Simulation summary

r2SCAN shifted to the HSE06 gap run on KTaS5 (No. 14) finished: calculated onset above band gap = 0.07 eV, onset of direct absorption at 10 per μm = 2.62 eV, direct absorption at 589 nm = 0.00 per μm, efficiency of an ideal solar cell 0.5 μm thick by direct absorption = 12.0 %
r2SCAN shifted to the HSE06 gap run on KNa3Ag2P2 (No. 6) finished: calculated onset above band gap = 0.48 eV, onset of direct absorption at 10 per μm = 1.94 eV, efficiency of an ideal solar cell 0.5 μm thick by direct absorption = 20.0 %
r2SCAN+rVV10 shifted to the HSE06 gap run on LiBa2AsO (No. 11) finished: calculated onset above band gap = 0.08 eV, onset of direct absorption at 10 per μm = 2.56 eV, direct absorption at 589 nm = 3.6 per μm, efficiency of an ideal solar cell 0.5 μm thick by direct absorption = 27.5 %
r2SCAN shifted to the HSE06 gap run on Na3BiCd2O6 (No. 12) finished: calculated onset above band gap = 0.67 eV, onset of direct absorption at 10 per μm = 3.57 eV, direct absorption at 589 nm = 0.00 per μm, efficiency of an ideal solar cell 0.5 μm thick by direct absorption = 5.2 %
r2SCAN shifted to the HSE06 gap run on LiCe2ScS5 (No. 36) finished: calculated onset above band gap = 0.03 eV, onset of direct absorption at 10 per μm = 3.53 eV, direct absorption at 589 nm = 4.4 per μm, efficiency of an ideal solar cell 0.5 μm thick by direct absorption = 28.7 %
r2SCAN+rVV10 shifted to the HSE06 gap run on Na4Er3YSe8 (No. 166) (remark: 4f levels left out) finished: calculated onset above band gap = 0.99 eV, onset of direct absorption at 10 per μm = 3.72 eV, direct absorption at 589 nm = 0.00 per μm, efficiency of an ideal solar cell 0.5 μm thick by direct absorption = 0.6 %
r2SCAN+U shifted to the HSE06 gap run on Fe6O7F5 (No. 5) finished: calculated onset above band gap = 0.23 eV, onset of direct absorption at 10 per μm = 2.21 eV, direct absorption at 589 nm = 4.0 per μm, efficiency of an ideal solar cell 0.5 μm thick by direct absorption = 17.3 %
r2SCAN shifted to the HSE06 gap run on Ca3Sm2UP6 (C2/m) (remark: 4f levels left out) finished: calculated onset above band gap = 0.11 eV, onset of direct absorption at 10 per μm = 1.71 eV, direct absorption at 589 nm = 33 per μm, efficiency of an ideal solar cell 0.5 μm thick by direct absorption = 29.7 %
r2SCAN+rVV10 shifted to the HSE06 gap run on C22H24N2O6 (No. 2) finished: calculated onset above band gap = 0.38 eV, onset of direct absorption at 10 per μm = 2.68 eV, direct absorption at 589 nm = 0.00 per μm, efficiency of an ideal solar cell 0.5 μm thick by direct absorption = 6.4 %
r2SCAN+U shifted to the HSE06 gap run on Sr2GaMoO6 (No. 14) finished: calculated onset above band gap = 0.37 eV, onset of direct absorption at 10 per μm = 1.99 eV, direct absorption at 589 nm = 22 per μm, efficiency of an ideal solar cell 0.5 μm thick by direct absorption = 13.2 %
r2SCAN+rVV10 shifted to the HSE06 gap run on (NO2)RhF6 (No. 10) finished: calculated onset above band gap = 0.04 eV, onset of direct absorption at 10 per μm = 2.12 eV, efficiency of an ideal solar cell 0.5 μm thick by direct absorption = 8.6 %
r2SCAN+rVV10 shifted to the HSE06 gap run on Cs2Tl2TeSe2 (C2/m) finished: calculated onset above band gap = 0.48 eV, onset of direct absorption at 10 per μm = 1.28 eV, efficiency of an ideal solar cell 0.5 μm thick by direct absorption = 16.3 %
r2SCAN+rVV10 shifted to the HSE06 gap run on Tl5BrF4 (C2/m) finished: calculated onset above band gap = 0.30 eV, onset of direct absorption at 10 per μm = 3.43 eV, direct absorption at 589 nm = 0.00 per μm, efficiency of an ideal solar cell 0.5 μm thick by direct absorption = 6.7 %
r2SCAN shifted to the HSE06 gap run on SrAl2P2 (No. 194) finished: calculated onset above band gap = 1.39 eV, onset of direct absorption at 10 per μm = 2.35 eV, direct absorption at 589 nm = 1.6 per μm, efficiency of an ideal solar cell 0.5 μm thick by direct absorption = 4.4 %
r2SCAN+rVV10 shifted to the HSE06 gap run on C12H8N2NaO8P (No. 2) finished: calculated onset above band gap = 0.04 eV, onset of direct absorption at 10 per μm = 3.55 eV, direct absorption at 589 nm = 0.00 per μm, efficiency of an ideal solar cell 0.5 μm thick by direct absorption = 1.1 %
r2SCAN+rVV10 shifted to the HSE06 gap run on Tl2CeS2Br2 (I4/mmm) finished: calculated onset above band gap = 0.04 eV, onset of direct absorption at 10 per μm = 2.43 eV, direct absorption at 589 nm = 4.9 per μm, efficiency of an ideal solar cell 0.5 μm thick by direct absorption = 28.5 %
r2SCAN+rVV10 shifted to the HSE06 gap run on CdMnIn4Se8 (P-4) finished: calculated onset above band gap = 0.05 eV, onset of direct absorption at 10 per μm = 2.92 eV, direct absorption at 589 nm = 2.6 per μm, efficiency of an ideal solar cell 0.5 μm thick by direct absorption = 21.8 %
r2SCAN shifted to the HSE06 gap run on CaAl2C2 (No. 164) finished: calculated onset above band gap = 1.18 eV, onset of direct absorption at 10 per μm = 2.87 eV, direct absorption at 589 nm = 0.00 per μm, efficiency of an ideal solar cell 0.5 μm thick by direct absorption = 3.8 %
r2SCAN+U shifted to the HSE06 gap run on CoCrV4O12 (No. 1) finished: calculated onset above band gap = 0.08 eV, onset of direct absorption at 10 per μm = 3.72 eV, direct absorption at 589 nm = 2.5 per μm, efficiency of an ideal solar cell 0.5 μm thick by direct absorption = 26.5 %
r2SCAN+U shifted to the HSE06 gap run on ZnFe4F12 (No. 12) finished: calculated onset above band gap = 0.02 eV, direct absorption at 589 nm = 0.00 per μm, efficiency of an ideal solar cell 0.5 μm thick by direct absorption = 4.5 %
r2SCAN shifted to the HSE06 gap + SOC run on Rb2TlBiO4 (No. 82) finished: calculated onset above band gap = 0.48 eV, onset of direct absorption at 10 per μm = 2.19 eV, direct absorption at 589 nm = 0.00 per μm, efficiency of an ideal solar cell 0.5 μm thick by direct absorption = 14.5 %
r2SCAN shifted to the HSE06 gap run on SrMg5P4 (No. 164) finished: calculated onset above band gap = 0.85 eV, onset of direct absorption at 10 per μm = 2.94 eV, direct absorption at 589 nm = 0.00 per μm, efficiency of an ideal solar cell 0.5 μm thick by direct absorption = 5.4 %
r2SCAN shifted to the HSE06 gap run on PaZrN3 (No. 12) finished: calculated onset above band gap = 0.43 eV, onset of direct absorption at 10 per μm = 2.98 eV, direct absorption at 589 nm = 0.00 per μm, efficiency of an ideal solar cell 0.5 μm thick by direct absorption = 8.4 %
r2SCAN shifted to the HSE06 gap run on NdCuOSe (P4/nmm) (remark: 4f levels left out) finished: calculated onset above band gap = 0.06 eV, onset of direct absorption at 10 per μm = 3.41 eV, direct absorption at 589 nm = 0.00 per μm, efficiency of an ideal solar cell 0.5 μm thick by direct absorption = 10.0 %
r2SCAN+U shifted to the HSE06 gap run on K3AgNi2F9 (C2/m) finished: calculated onset above band gap = 0.02 eV, onset of direct absorption at 10 per μm = 2.46 eV, direct absorption at 589 nm = 3.8 per μm, efficiency of an ideal solar cell 0.5 μm thick by direct absorption = 21.8 %
r2SCAN+rVV10 shifted to the HSE06 gap run on Fr4HgBi2 (No. 166) finished: calculated onset above band gap = 0.84 eV, onset of direct absorption at 10 per μm = 1.95 eV, direct absorption at 589 nm = 17 per μm, efficiency of an ideal solar cell 0.5 μm thick by direct absorption = 9.8 %
r2SCAN shifted to the HSE06 gap run on Sr3ZnRu2O9 (No. 14) finished: calculated onset above band gap = 0.11 eV, onset of direct absorption at 10 per μm = 2.93 eV, direct absorption at 589 nm = 0.00 per μm, efficiency of an ideal solar cell 0.5 μm thick by direct absorption = 8.5 %
r2SCAN shifted to the HSE06 gap run on CaSnS2 (No. 31) finished: calculated onset above band gap = 0.01 eV, onset of direct absorption at 10 per μm = 1.84 eV, direct absorption at 589 nm = 13 per μm, efficiency of an ideal solar cell 0.5 μm thick by direct absorption = 30.8 %
r2SCAN shifted to the HSE06 gap run on Ag3BeF5 (No. 140) finished: calculated onset above band gap = 1.01 eV, onset of direct absorption at 10 per μm = 5.49 eV, direct absorption at 589 nm = 0.00 per μm, efficiency of an ideal solar cell 0.5 μm thick by direct absorption = 3.0 %
r2SCAN shifted to the HSE06 gap run on YAg2F6 (No. 12) finished: calculated onset above band gap = 0.02 eV, onset of direct absorption at 10 per μm = 0.92 eV, efficiency of an ideal solar cell 0.5 μm thick by direct absorption = 22.5 %
r2SCAN+rVV10 shifted to the HSE06 gap run on Sc2SnTe4 (C2/m) finished: calculated onset above band gap = 0.70 eV, onset of direct absorption at 10 per μm = 1.86 eV, direct absorption at 589 nm = 27 per μm, efficiency of an ideal solar cell 0.5 μm thick by direct absorption = 5.0 %
r2SCAN+rVV10 shifted to the HSE06 gap run on WMo3Te2Se6 (P-6m2) finished: calculated onset above band gap = 0.50 eV, onset of direct absorption at 10 per μm = 1.73 eV, direct absorption at 589 nm = 16 per μm, efficiency of an ideal solar cell 0.5 μm thick by direct absorption = 18.6 %